DFT results

At the SG4 level, ZrRhNiCu in Pmmm, No. 47 (+1.5% uniaxial strain parallel to [001]) shows an atomic volume of 13.9 Å³/atom. At the r2SCAN+rVV10 level, Na₂TlCl₃ in Pmc2₁, No. 26 shows an atomic volume of 25.0 Å³/atom.